a-Al0.5Zr0.5O1.5N0.17 deposited on GaN was studied in dielectric-dependent PBE0 (remark: a learned potential made the glass), where its calculated insulator gap equals 5.36 eV.
a-Mg0.6Hf0.4O1.4 deposited on SiGe was studied in dielectric-dependent PBE0 (remark: a learned potential made the glass; this method failed its lab check), where its calculated insulator gap equals 6.216 eV.
Within dielectric-dependent PBE0, amorphous TiO2 on InP (remark: a learned potential made the glass; this method failed its lab check) is found to have a calculated insulator gap of 4.661 eV.
Within dielectric-dependent PBE0, amorphous Sc0.9Ta0.1O1.37N0.15 on monolayer WSe2 (remark: a learned potential made the glass; this method failed its lab check) is found to have a calculated insulator gap of 4.843 eV.
a-Hf0.6Al0.4O1.8 deposited on InP was studied in dielectric-dependent PBE0 (remark: a learned potential made the glass; this method failed its lab check), where its calculated insulator gap equals 6.582 eV.
a-Sc0.8In0.2O1.5 deposited on 4H-SiC was studied in dielectric-dependent PBE0 (remark: a learned potential made the glass), where its calculated insulator gap equals 4.99 eV.
a-P0.7Mg0.3O2.05 deposited on Si was studied in dielectric-dependent PBE0 (remark: a learned potential made the glass; this method failed its lab check), where its calculated insulator gap equals 9.377 eV.
Within dielectric-dependent PBE0, amorphous Si2Ta2O9 on Ge (remark: a learned potential made the glass; this method failed its lab check) is found to have a calculated insulator gap of 6.757 eV.
Within dielectric-dependent PBE0, a-Sc0.7La0.3O1.5 deposited on 4H-SiC (remark: a learned potential made the glass) is found to have a calculated insulator gap of 5.739 eV.
Within dielectric-dependent PBE0, a-Ga0.6Al0.4O1.5 deposited on ML MoS2 (remark: a learned potential made the glass; this method failed its lab check) is found to have a calculated insulator gap of 5.384 eV.
a-Mg0.7Ga0.3O1.15 deposited on 3C-SiC was studied in dielectric-dependent PBE0 (remark: a learned potential made the glass; this method failed its lab check), where its calculated insulator gap equals 5.344 eV.
a-MgSiO3 deposited on 4H-SiC was studied in dielectric-dependent PBE0 (remark: a learned potential made the glass), where its calculated insulator gap equals 7.86 eV.
amorphous Al0.8La0.2O1.5 on Ge was studied in dielectric-dependent PBE0 (remark: a learned potential made the glass; this method failed its lab check), where its calculated insulator gap equals 6.725 eV.
a-Zr0.6La0.4O1.1N0.47 deposited on GaN was studied in dielectric-dependent PBE0 (remark: a learned potential made the glass), where its calculated insulator gap equals 4.008 eV.
a-Sc0.6Al0.4O1.5 deposited on GaN was studied in dielectric-dependent PBE0 (remark: a learned potential made the glass), where its calculated insulator gap equals 6.45 eV.